With dielectric-dependent PBE0, we obtain for a-B2O3/InAs (remark: a learned potential made the glass; this method failed its lab check) a calculated energy gap of the insulator of 10.383 eV.

With DFT (r2SCAN), we obtain for rhombohedral MgCa6Sr12 (R-3, no. 148) a volume of 51.3 Å^3/atom.

With r2SCAN+rVV10, we obtain for Pd3Te8 (R-3) a second-order elastic constant C15 of -3.5 GPa.

With DFT (r2SCAN), we obtain for Sr2Pt3AlGe4 (P-4m2) a Ge 4p PDOS per atom integrated over occupied states of 3.0 and an E_F-referenced center of mass of the occupied Ge 4p partial DOS of -3.49 eV.

With hybrid DFT (HSE06), we obtain for interstitial O in Ca9CdO10 (C2/m) a (+1/0) CTL above the VBM of 0.32 eV, a (+1/0) CTL below the CBM of 4.77 eV, a (0/-2) CTL above the VBM of 3.44 eV and a (0/-2) CTL below the CBM of 1.65 eV.

With r2SCAN+rVV10, we obtain for tetragonal Bi5Ba8At (I-4, no. 82) a ΔE_hull of 0.0 meV/atom, a ρ_calc of 6.49 g/cm^3 and a formation energy per atom including spin-orbit coupling of -1.282 eV/atom.

Calculations on hexagonal MnTe (manganese(II) telluride) (P6_3mc, no. 186) (at the lattice parameters of CdTe) with DFT (r2SCAN) yield a largest local magnetic moment (spin contribution) of 4.701 μ_B. In experiments on unstrained MnTe (NiAs type, P63/mmc), the ordered moment is 5 μB (for Mn).

Calculations on As substituting for Si (AsSi) in HP2-silicon disulfide (P2_1/c, no. 14) (4e Wyckoff site, (x, y, z) = (0.2, 0.13, 0.66)) with r2SCAN with HSE06 band edges yield a zero-phonon line for hole capture in charge state -1 of 2.13 eV, a Franck–Condon relaxation energy on hole trapping by the -1 charge state of 0.53 eV, a ⟨ħω⟩ (h⁺ capture, initial q = -1) of 37 meV, a lower bound on the HR factor for hole capture at charge -1 of 14.3, a classical barrier for nonradiative hole capture in charge state -1 of 1.23 eV and an emission maximum assuming radiative hole capture by a center of charge -1 of 1.61 eV.

With DFT (r2SCAN), we obtain for rhombohedral BiSr2Tl3O8 (R3m, no. 160) a ΔE_hull of 89 meV/atom, an energy of cohesion of 3.98 eV/atom, a ρ_calc of 7.79 g/cm^3 and a formation energy per atom including spin-orbit coupling of -1.441 eV/atom.

Calculations on monoclinic Tl2TeF (C2/m, no. 12) with r2SCAN+rVV10 yield an E_exfol of 18.9 meV Å⁻², a layer exfoliation energy (ΔE_exf) of 96 meV/atom and an exfoliation energy from a more stable stacking of 19.9 meV Å⁻².

With r2SCAN+rVV10, we obtain for orthorhombic BiBa2Sb2(0 1 1) (Immm, no. 71) (Sb termination above Ba) a shift of the outer Sb atoms toward the vacuum, relative to the slab midplane of -0.03 Å.

Calculations on trigonal BiMg2CaP (P3m1, no. 156) with hybrid DFT (HSE06) yield an electronic dielectric constant of 8.83, a refractive index of 2.97, a birefringence magnitude of 0.043, a reflectivity below the band gap of 0.247 and an electronic part of the polarisability (α_el) of 21.9 Å³ per formula unit.

Calculations on CaLaZn2Ga2 (P-3m1) with DFT (r2SCAN) yield an E_form of -0.56 eV/atom.

Calculations on orthorhombic In3AgSc2 (Pmm2, no. 25) with DFT (r2SCAN) yield an electric field gradient V_zz at Ag of 11.0 ×10²¹ V/m² and an EFG asymmetry parameter η at the Ag site of 0.18.

Calculations on the (K_Na + Na_K) defect complex in orthorhombic AlNaK2P2 (Ibam, no. 72) (charge: 0) with r2SCAN+rVV10 yield a close anti-site pair energy of 1.13 eV.

Calculations on tetragonal Sr4SiP4 (P4_2/nmc, no. 137) with r2SCAN+rVV10 yield a strontium phonon band centre of 113 cm-1, a silicon phonon band centre of 335 cm-1 and a phosphorus phonon band centre of 227 cm-1.

Calculations on rhombohedral ZnHf2N (R-3m, no. 166) with hybrid DFT (HSE06) (remark: without LO-TO splitting) yield a highest Γ-point phonon frequency of 543 cm-1.

Calculations on monoclinic In7Au4La3 (C2/m, no. 12) with DFT (r2SCAN) yield a bulk modulus of 78 GPa.

Calculations on interstitial Pt in amorphous La2O3 (mean over sites) with hybrid DFT (HSE06) (remark: this method missed its lab check; a learned potential made the glass) yield an ε_vert(+1→0) − E_VBM of 2.78 eV, a vertical charge transition level below the CBM, charge +1 to 0 of 1.98 eV, an ε_vert(0→+1) − E_VBM of 0.58 eV, a vertical charge transition level below the CBM, charge 0 to +1 of 4.18 eV, an ε_vert(-1→0) − E_VBM of 1.47 eV and a vertical charge transition level below the CBM, charge -1 to 0 of 3.30 eV.

With r2SCAN+U, we obtain for monoclinic NbTiO4 (C2/m, no. 12) a titanium phonon band centre of 286 cm-1, a niobium phonon band centre of 256 cm-1 and an oxygen phonon band centre of 422 cm-1.

Calculations on CoCrS3 (P21/m) with DFT (r2SCAN) yield a conduction-band effective mass along the [101] axis of 0.54 m_e, an effective mass of electrons along the crystallographic b axis of 0.70 m_e and a conduction-band effective mass at 21° from [10−1] of 3.2 m_e.

With DFT (r2SCAN), we obtain for filled beta-manganese Co2Mo3N an average partial charge on molybdenum by Bader partitioning of 0.73 e, an average partial charge on cobalt by Bader partitioning of -0.31 e and an average partial charge on nitrogen by Bader partitioning of -1.55 e.

Calculations on monoclinic Sn2CoSi2 (C2/m, no. 12) with DFT-PBEsol yield an E_form of -0.01 eV/atom.

With r2SCAN+rVV10, we obtain for SrLaAuS3 (P21/m) a CBM effective mass of 0.41 m_e.

Calculations on cubic Al20Ti2Ca (Fd-3m, no. 227) with DFT (r2SCAN) yield an electric field gradient V_zz at Ca of 0.00 ×10²¹ V/m², an electric field gradient V_zz at Ti of -3.03 ×10²¹ V/m², an EFG asymmetry parameter η at the Ti site of 0.00, a modulus of the titanium nuclear quadrupole coupling e²Qq/h of 18.1 MHz and a highest-frequency Ti NQR line of 3.88 MHz.

Calculations on rhombohedral Sn4Fe6Tb (R-3m, no. 166) with DFT (r2SCAN) yield a bulk modulus of 107 GPa.

Calculations on orthorhombic Sc4AsTe3(2 0 1) (Cmmm, no. 65) with r2SCAN+rVV10 yield an E_surf of 0.59 J/m^2.

With DFT (r2SCAN), we obtain for cubic Cr5CuSe8 (F-43m, no. 216) an ω_max of 274 cm-1, a first moment of the normalized phonon density of states of 170 cm-1, a Θ_D from the first moment of the phonon DOS of 326 K, a largest frequency gap in the phonon band structure of 12 cm-1, a zero-point vibrational energy of 31.6 meV/atom and a heat capacity per unit mass at constant volume and 298 K of 0.343 kJ/(kg K).

Calculations on BiAsS3 (Pnma) with r2SCAN shifted to the HSE06 gap + spin-orbit coupling yield a refractive index for 589 nm light polarised parallel to the a-axis of 3.86, a n_b(589 nm) of 3.99 and a c-axis refractive index at 589 nm of 3.93.

Calculations on tetragonal IrCaSiN (P4/nmm, no. 129) with DFT (r2SCAN) yield a worst-axis ρ_0λ of 145 ×10⁻¹⁶ Ω m².

Calculations on tetragonal PrTeCl (P4/nmm, no. 129) (calculated at 300 K) with r2SCAN+rVV10 yield a median heat-carrier MFP of 14 nm, a median group velocity of heat-carrying phonons of 2.2 km s⁻¹ and a median τ_ph (heat carriers) of 7.4 ps.

With DFT (r2SCAN), we obtain for monoclinic Ir2Ni2Ti3 (C2/m, no. 12) a reflectance at 450 nm of 58 %, a reflectance at 550 nm of 58 %, a reflectance at 633 nm of 58 % and a reflectance at 650 nm of 58 %.